Within DFT (r2SCAN), ZrSn(PO4)2 in C2/m (remark: has imaginary modes) is found to have a most negative vibrational frequency of the lattice of -104 cm^-1 and an ω_max of 1185 cm^-1.

Within r²SCAN+U, YFeO3 in P63/mmc, hexagonal (remark: has imaginary modes) is found to have a most negative vibrational frequency of the lattice of -105 cm^-1 and an ω_max of 720 cm^-1.